Simulation summary

Q: What does HSE06 + SOC give for Ca4Ni3C5 in C2/m?
A: The electrical conductivity per relaxation time σ/τ of the undoped material in its most conductive direction at 300 K is 80 ×10¹⁸ per Ω m s, the electrical conductivity per relaxation time σ/τ of the undoped material in its most conductive direction at 600 K is 80 ×10¹⁸ per Ω m s, the electrical conductivity per relaxation time σ/τ of the undoped material in its most conductive direction at 900 K is 82 ×10¹⁸ per Ω m s, the σ/τ (no doping, second principal direction, T = 300 K) is 39 ×10¹⁸ per Ω m s, the σ/τ (no doping, second principal direction, T = 600 K) is 40 ×10¹⁸ per Ω m s and the σ/τ (no doping, second principal direction, T = 900 K) is 42 ×10¹⁸ per Ω m s.

Q: What does r2SCAN+rVV10 give for a-B2O3-MgO-Al2O3-SiO2 (30.4 mol% MgO, 14.4 mol% Al2O3 and 9.6 mol% SiO2, balance B2O3) (remark: a learned potential made the glass)?
A: The dielectric constant (electronic part) is 2.39 and the relative permittivity ε_r (static) is 5.26.